Computed values

## LiAlTe2 (lithium aluminum telluride) (space group I-42d, #122)
first-order quasi-harmonic phonons in HSE06 (with r2SCAN's k-mesh correction) results
coefficient of linear thermal expansion αL at 300 K, averaged over directions (HSE06 hybrid functional): 11.3 10⁻⁶/K
HSE06 Grüneisen parameter γ at 300 K: 0.79
isochoric temperature derivative of pressure at 300 K from the HSE06 hybrid functional: 0.99 MPa/K
V(300 K) from first-order QHA with HSE06: 30.42 A^3/atom
degree of cancellation of the positive part of the thermal expansion by negative-γ phonon modes at 300 K with the HSE06 hybrid functional: 11 %
αa(300 K) from HSE06: 19.0 10⁻⁶/K